With PBEsol, we obtain for Ce2AlSi3 [Imm2, #44] a share of the time for which Ce's 4f shell is empty, in the Kondo model of 7 % and a mean strength of the 4f shell's mixing over the 3 eV below the Fermi level of 82 meV.